AlTa4C3 MAX phase
functional: r2SCAN meta-GGA
remark: metallic, and in good metals electrons carry most of the heat
electronic thermal conductivity by Wiedemann Franz at 300 K: 15 W/(m K)
bulk over shear modulus: 1.55
longitudinal sound speed: 6.02 km/s
transverse sound speed: 3.54 km/s
mean sound speed: 3.93 km/s
Debye temperature: 500 K
minimum lattice thermal conductivity: 1.3 W/(m K)
measured: transverse speed of sound 3150 m/s (β)

Al5CoY [P4/mmm]
functional: r2SCAN meta-GGA
remark: metallic, and in good metals electrons carry most of the heat
electronic thermal conductivity by Wiedemann Franz at 300 K: 73 W/(m K)
bulk over shear modulus: 1.27
longitudinal sound speed: 7.22 km/s
transverse sound speed: 4.48 km/s
mean sound speed: 4.94 km/s
Debye temperature: 571 K
minimum lattice thermal conductivity: 1.4 W/(m K)

Ti2Ge [P4/nmm]
functional: r2SCAN meta-GGA
remark: metallic, and in good metals electrons carry most of the heat
electronic thermal conductivity by Wiedemann Franz at 300 K: 18 W/(m K)
bulk over shear modulus: 2.23
longitudinal sound speed: 6.04 km/s
transverse sound speed: 3.20 km/s
mean sound speed: 3.58 km/s
Debye temperature: 420 K
minimum lattice thermal conductivity: 1.1 W/(m K)

dysprosium dialuminide [Fd-3m]
functional: r2SCAN meta-GGA
remark: metallic, and in good metals electrons carry most of the heat
electronic thermal conductivity by Wiedemann Franz at 300 K: 19 W/(m K)
bulk over shear modulus: 1.30
longitudinal sound speed: 5.43 km/s
transverse sound speed: 3.35 km/s
mean sound speed: 3.69 km/s
Debye temperature: 405 K
minimum lattice thermal conductivity: 0.92 W/(m K)

Cu7Ni [Fm-3m]
functional: r2SCAN meta-GGA
remark: metallic, and in good metals electrons carry most of the heat
electronic thermal conductivity by Wiedemann Franz at 300 K: 260 W/(m K)
bulk over shear modulus: 2.74
longitudinal sound speed: 5.25 km/s
transverse sound speed: 2.60 km/s
mean sound speed: 2.92 km/s
Debye temperature: 388 K
minimum lattice thermal conductivity: 1.2 W/(m K)

Hf4BN2 [Cmcm]
functional: r2SCAN meta-GGA
remark: metallic, and in good metals electrons carry most of the heat
electronic thermal conductivity by Wiedemann Franz at 300 K: 15 W/(m K)
bulk over shear modulus: 1.68
longitudinal sound speed: 5.47 km/s
transverse sound speed: 3.15 km/s
mean sound speed: 3.50 km/s
Debye temperature: 436 K
minimum lattice thermal conductivity: 1.1 W/(m K)

HfZrC2 [P4/mmm], at 300 K
functional: r2SCAN meta-GGA
remark: metallic, and in good metals electrons carry most of the heat; the lattice part leaves out scattering by electrons, so may be too high
electronic thermal conductivity by Wiedemann Franz at 300 K: 44 W/(m K)
lattice thermal conductivity: 38 W/(m K)
isotopically pure lattice thermal conductivity: 47 W/(m K)
lattice thermal conductivity in 100 nm grains: 21 W/(m K)
lattice thermal diffusivity: 16 mm²/s
isochoric heat capacity: 2.45 MJ/(m³ K)
heat capacity weighted anharmonic linewidth percent of frequency: 0.54

InV4GeN2 [P-6m2]
functional: r2SCAN meta-GGA
remark: metallic, and in good metals electrons carry most of the heat
electronic thermal conductivity by Wiedemann Franz at 300 K: 12 W/(m K)
bulk over shear modulus: 1.76
longitudinal sound speed: 5.85 km/s
transverse sound speed: 3.33 km/s
mean sound speed: 3.70 km/s
Debye temperature: 472 K
minimum lattice thermal conductivity: 1.3 W/(m K)

Nb3Se4 [P6_3/m], T/K = 300
functional: r2SCAN meta-GGA
remark: metallic, and in good metals electrons carry most of the heat; the lattice part leaves out scattering by electrons, so may be too high
electronic thermal conductivity by Wiedemann Franz at 300 K: 1.9 W/(m K)
lattice thermal conductivity: 4.7 W/(m K)
isotopically pure lattice thermal conductivity: 4.8 W/(m K)
lattice thermal conductivity in 100 nm grains: 3.2 W/(m K)
lattice thermal diffusivity: 2.7 mm²/s
isochoric heat capacity: 1.76 MJ/(m³ K)
heat capacity weighted anharmonic linewidth percent of frequency: 0.93

CaAg2Al3 [P6/mmm]
functional: r2SCAN meta-GGA
remark: metallic, and in good metals electrons carry most of the heat
electronic thermal conductivity by Wiedemann Franz at 300 K: 69 W/(m K)
bulk over shear modulus: 1.49
longitudinal sound speed: 5.62 km/s
transverse sound speed: 3.34 km/s
mean sound speed: 3.70 km/s
Debye temperature: 412 K
minimum lattice thermal conductivity: 0.96 W/(m K)

ZnAgSrSi2 [I-4m2]
functional: r2SCAN meta-GGA
remark: metallic, and in good metals electrons carry most of the heat
electronic thermal conductivity by Wiedemann Franz at 300 K: 53 W/(m K)
bulk over shear modulus: 1.47
longitudinal sound speed: 5.18 km/s
transverse sound speed: 3.10 km/s
mean sound speed: 3.43 km/s
Debye temperature: 379 K
minimum lattice thermal conductivity: 0.87 W/(m K)

RhZrHf2 [P4/mmm]
functional: r2SCAN meta-GGA
remark: metallic, and in good metals electrons carry most of the heat
electronic thermal conductivity by Wiedemann Franz at 300 K: 15 W/(m K)
bulk over shear modulus: 2.38
longitudinal sound speed: 4.18 km/s
transverse sound speed: 2.17 km/s
mean sound speed: 2.42 km/s
Debye temperature: 267 K
minimum lattice thermal conductivity: 0.65 W/(m K)

Ru2B3 [P63/mmc], at 300 K
functional: r2SCAN meta-GGA
remark: metallic, and in good metals electrons carry most of the heat; the lattice part leaves out scattering by electrons, so may be too high
electronic thermal conductivity by Wiedemann Franz at 300 K: 140 W/(m K)
lattice thermal conductivity (a): 85 W/(m K)
lattice thermal conductivity (b): 85 W/(m K)
lattice thermal conductivity (c): 86 W/(m K)

ordered Sr0.5Ca1.5Zn [P4mm]
functional: r2SCAN meta-GGA
remark: metallic, and in good metals electrons carry most of the heat
electronic thermal conductivity by Wiedemann Franz at 300 K: 33 W/(m K)
bulk over shear modulus: 1.49
longitudinal sound speed: 3.96 km/s
transverse sound speed: 2.35 km/s
mean sound speed: 2.61 km/s
Debye temperature: 245 K
minimum lattice thermal conductivity: 0.48 W/(m K)

dihafnium selenide [P6_3/mmc]
functional: r2SCAN meta-GGA
remark: metallic, and in good metals electrons carry most of the heat
electronic thermal conductivity by Wiedemann Franz at 300 K: 12 W/(m K)
bulk over shear modulus: 1.69
longitudinal sound speed: 4.39 km/s
transverse sound speed: 2.52 km/s
mean sound speed: 2.80 km/s
Debye temperature: 303 K
minimum lattice thermal conductivity: 0.69 W/(m K)